Calculated properties

At the r2SCAN+rVV10 with HSE06 band edges level, a Ge vacancy in Sr₃GeO (space group Pnma, #62) (in the growth that favours it most) (remark: further charges may be stable) shows a formation energy with Fermi level in mid gap of 1.05 eV.
According to r2SCAN+rVV10 with HSE06 band edges, N on S's site in Rb2GeS3 (space group C2/m) (site 4g at 0 0.26 0, in the growth that favours it most) has a formation energy with Fermi level in mid gap of 2.57 eV.